Task: estimate the r2SCAN result for BaPt$_{4}$Ga$_{6}$ in P$\bar{6}$m2.
Answer: elastic tensor component C$_{11}$ 179 GPa, elastic tensor component C$_{12}$ 84.7 GPa, elastic tensor component C$_{13}$ 110 GPa, elastic tensor component C$_{33}$ 167 GPa and elastic tensor component C$_{44}$ 52.0 GPa